Calculated properties

MACE-MPA-0+D3(BJ) (machine-learned potential) gives InGaSSe [P63mc] a polycrystalline shear modulus in the Voigt-Reuss-Hill approximation of 16.47 GPa, a Hill Young's modulus E_H of 41.47 GPa, a C11 of 72.93 GPa, a C12 of 28.33 GPa, a C13 of 9.05 GPa and a C33 of 39.07 GPa.
r2SCAN+rVV10 predicts that 93.6SiO2-6.4K2O glass (mol%) (remark: a learned potential made the glass; the cells have voids) has a harmonic phonon specific heat at 500 K of 0.950 J/(g K) and a harmonic phonon specific heat at 600 K of 1.01 J/(g K).
r2SCAN+rVV10 predicts that tungsten diselenide (0001) [P63/mmc] on a germanium telluride (111) [Fm-3m] substrate has a work of separation of 0.317 J m-2, a minimum distance across the interface d_min of 3.20 Å and an interface dipole barrier of -0.137 eV.
r2SCAN gives double perovskite IrPr2NaO6 a B/G of 2.24, a compressional wave velocity of 5.11 km s⁻¹, a transverse elastic wave velocity v_t of 2.71 km s⁻¹, a Debye-averaged speed of sound of 3.02 km s⁻¹, a characteristic Debye temperature Θ of 382 K and a κ_ph,min of 1.1 W/mK.
PET-OMat-S (machine-learned potential) gives tetragonal CoNbTi2 [No. 123] a V/N of 15.4 Å^3/atom.
PET-OMat-S (machine-learned potential) gives tetragonal Sn2YMg [No. 123] a bulk elastic modulus of 56 GPa.
HSE06 gives anti-rutile Ti2N (+4.5% shear deformation between [110] and [001]) a density of states within about 0.2 eV of the Fermi energy of 0.356 states/eV per atom, an E_strain of 12.89 meV/atom and a shear component of the stress tensor of 7.552 GPa.
LDA gives tetragonal Ni2CdMn [No. 139] (in the unit cell of MnCdAl2) a net magnetization of 0.00 Bohr magnetons per atom.
r2SCAN gives orthorhombic ZnIr2RuMg2Y3 [No. 38] (remark: metallic, and in good metals electrons carry most of the heat) a B/G of 2.51, a compressional wave velocity of 4.40 km s⁻¹, a transverse elastic wave velocity v_t of 2.24 km s⁻¹, a Debye-averaged speed of sound of 2.51 km s⁻¹, a characteristic Debye temperature Θ of 276 K and a κ_ph,min of 0.67 W/mK.
r2SCAN gives monoclinic SrIn2P4O14 [No. 15] a shear modulus μ of 41.6 GPa, an elastic modulus (E) of 107 GPa, a Poisson coefficient of 0.29, a ρ_calc of 4.02 g/cc, a bulk modulus of 82.7 GPa and a Ranganathan–Ostoja-Starzewski anisotropy index of 0.56.
HSE06 predicts that triclinic Fe10O11 [No. 2] has a high-frequency dielectric constant of 6.03, an optical refractive index of 2.46, a birefringence Δn of 0.373, a normal-incidence reflectivity from ε_∞ of 0.177 and an electronic part of the polarisability (α_el) of 32.4 Å³ per formula unit.
r2SCAN gives rhombohedral Ga4Ru2NiSc [No. 166] a bulk elastic modulus of 115 GPa.
r2SCAN+rVV10 gives InGaP2(001) [P-4m2] [zincblende (100)] on a Ba2NF(10-14) [R-3m] substrate a minimum distance across the interface d_min of 1.85 Å.
r2SCAN+rVV10 gives calcium(111) [Fm-3m] on a polonium dioxide (111) [Fm-3m] substrate (remark: this method failed a lab check: work of separation) a work of separation of 9.67 J m-2.
r2SCAN with HSE06 band edges predicts that Vac(F) in cubic Sr2NF [No. 227] (growth conditions most conducive to defect formation) has an E_form at the VBM (q = -1) of 2.22 eV.
r2SCAN+rVV10 shifted to the HSE06 gap gives tetragonal Ba4SbPO [No. 107] a refractive index perpendicular to the c axis at 589 nm of 3.06 and a refractive index along the c axis at 589 nm of 3.43.
r2SCAN predicts that orthorhombic GaTm3O6 [No. 36] (remark: 4f levels left out) has an E_hull of 7 meV/atom and a ρ_calc of 8.90 g/cc.
r2SCAN predicts that Fe2Pd2Al [R-3m] has a density of states within about 0.2 eV of the Fermi energy of 0.634 states/eV per atom, a spin polarisation in the vicinity of the Fermi level of -54.08 % and a maximum spin magnetic moment on a single atom of 3.058 μ_B.
r2SCAN gives Nb4Zn [C2/m] an unscreened plasma frequency of 4.61 eV, an rms Fermi velocity ⟨v_F²⟩^(1/2) of 3.82 ×10⁵ m/s, an electrical resistivity times electron MFP of 9.75 ×10⁻¹⁶ Ω m², a lowest plasma frequency ω_p of 4.11 eV, a plasma frequency along the direction where it is highest of 5.43 eV and a best-axis ρλ of 7.10 ×10⁻¹⁶ Ω m².
r2SCAN+rVV10 gives triclinic C11H17N3O4S [No. 2] a nearest-neighbour bond length d(H–O) of 0.97 Å, a nearest-neighbour bond length d(H–N) of 1.01 Å, a nearest-neighbour bond length d(C–H) of 1.08 Å, a nearest-neighbour bond length d(C–N) of 1.29 Å, a nearest-neighbour bond length d(C–O) of 1.35 Å and a shortest C–C distance of 1.39 Å.
r2SCAN gives orthorhombic RhRu2NpB2 [No. 65] a N(E_F) including spin-orbit coupling of 0.52 per eV per atom.
HSE06 gives rhombohedral CsSbSe2 [No. 160] a calculated minimum vertical band gap of 1.587 eV.
r2SCAN+rVV10 gives Sc2SnSe4 [Pnma] a bulk elastic modulus of 44 GPa.
r2SCAN predicts that AgRh(PO4)2 [P-1] has a √⟨u²⟩ per Cartesian component for Ag at 298 K of 0.097 Å, a √⟨u²⟩ per Cartesian component for Rh at 298 K of 0.062 Å, a √⟨u²⟩ per Cartesian component for P at 298 K of 0.069 Å and a √⟨u²⟩ per Cartesian component for O at 298 K of 0.095 Å.